DFT results

r2SCAN gives CuP3Pt4Y2 in P-4m2, No. 115 an interband ε2 (3 eV) of 11 and an interband ε2 (5 eV) of 7.9.
r2SCAN predicts that Ni6PSn2 in P-62m, No. 189 has an interband ε2 (3 eV) of 9.3 and an interband ε2 (5 eV) of 11.
r2SCAN predicts that PtRuSc2 in Fm-3m, No. 225 has an interband ε2 (0.5 eV) of 93, an interband ε2 (0.75 eV) of 92, an interband ε2 (1 eV) of 50, an interband ε2 (1.25 eV) of 30, an interband ε2 (1.5 eV) of 19 and an interband ε2 (2 eV) of 9.6.
r2SCAN gives Ni2Pt3Ta3 in Immm, No. 71 an interband ε2 (3 eV) of 17 and an interband ε2 (5 eV) of 11.
r2SCAN gives LaNi4As2 in R-3m an interband ε2 (0.5 eV) of 55, an interband ε2 (0.75 eV) of 45, an interband ε2 (1 eV) of 27, an interband ε2 (1.25 eV) of 23, an interband ε2 (1.5 eV) of 17 and an interband ε2 (2 eV) of 14.
r2SCAN predicts that NiSi3P2 in P1 has an interband ε2 (3 eV) of 22 and an interband ε2 (5 eV) of 16.
r2SCAN gives LaPd4Si12 in Im-3, No. 204 an interband ε2 (3 eV) of 19 and an interband ε2 (5 eV) of 8.2.
r2SCAN predicts that Y3Mg2RhIr2Zn in Amm2 has an interband ε2 (0.5 eV) of 42, an interband ε2 (0.75 eV) of 40, an interband ε2 (1 eV) of 37, an interband ε2 (1.25 eV) of 40, an interband ε2 (1.5 eV) of 32 and an interband ε2 (2 eV) of 19.
r2SCAN gives CF3La6N2 in C2/m, No. 12 an interband ε2 (3 eV) of 3.2 and an interband ε2 (5 eV) of 5.9.
r2SCAN gives CeCo2As2 in I4/mmm an interband ε2 (3 eV) of 10 and an interband ε2 (5 eV) of 11.
r2SCAN predicts that Al2Au3Cu3 in Immm, No. 71 has an interband ε2 (0.5 eV) of 67, an interband ε2 (0.75 eV) of 43, an interband ε2 (1 eV) of 36, an interband ε2 (1.25 eV) of 21, an interband ε2 (1.5 eV) of 14 and an interband ε2 (2 eV) of 7.4.
r2SCAN gives Y2Ni2Sn in P4/mbm an interband ε2 (0.5 eV) of 59, an interband ε2 (0.75 eV) of 54, an interband ε2 (1 eV) of 26, an interband ε2 (1.25 eV) of 27, an interband ε2 (1.5 eV) of 28 and an interband ε2 (2 eV) of 18.
r²SCAN+rVV10 predicts that BaPV in P4/nmm, No. 129 has an interband ε2 (0.5 eV) of 51, an interband ε2 (0.75 eV) of 18, an interband ε2 (1 eV) of 16, an interband ε2 (1.25 eV) of 13, an interband ε2 (1.5 eV) of 11 and an interband ε2 (2 eV) of 11.
r2SCAN gives W4Rh5Cu in Pmmm an interband ε2 (0.5 eV) of 75, an interband ε2 (0.75 eV) of 49, an interband ε2 (1 eV) of 43, an interband ε2 (1.25 eV) of 44, an interband ε2 (1.5 eV) of 42 and an interband ε2 (2 eV) of 35.
r2SCAN gives Co4ScSn in F-43m, No. 216 an interband ε2 (3 eV) of 15 and an interband ε2 (5 eV) of 8.6.
r2SCAN gives Al3Ca2Zn2 in C2/m, No. 12 an interband ε2 (3 eV) of 13 and an interband ε2 (5 eV) of 4.5.